PtSc6S2 (P-62m) | SevenNet-0 (machine-learned potential) | unit-cell volume 168.5 Å³ | number of atoms in the cell 9 | volume per atom 18.72 Å³
Mg2STe (P3m1) | r²SCAN | conventional cell volume (8 atoms) 222.9 Å³ | volume per atom 27.86 Å³
SrPb2PF11 (P1) | DFT-LDA | unit cell volume (15 atoms) 208.9 Å³ | volume per atom 13.93 Å³
rocksalt lithium hydride | GGA-PBEsol | unit cell volume (Z = 4) 63.08 Å³